Computed values

compound; space group; method; result
Sr3Au2; R-3; DFT-r2SCAN; "mean net atomic charge of Sr from Bader analysis 1.22 e; mean net atomic charge of Au from Bader analysis -1.83 e"
TaPd12Cu6; R-3; DFT-r2SCAN; "mean net atomic charge of Ta from Bader analysis 1.70 e; mean net atomic charge of Pd from Bader analysis -0.26 e; mean net atomic charge of Cu from Bader analysis 0.24 e"
CaZnGe2; P2_1/m; DFT-r2SCAN; "mean net atomic charge of Ca from Bader analysis 1.40 e; mean net atomic charge of Zn from Bader analysis -0.03 e; mean net atomic charge of Ge from Bader analysis -0.69 e"
Ba2YCu4O8; Cmmm; DFT-r2SCAN; "mean net atomic charge of Ba from Bader analysis 1.57 e; mean net atomic charge of Y from Bader analysis 2.24 e; mean net atomic charge of Cu from Bader analysis 1.11 e; mean net atomic charge of O from Bader analysis -1.22 e"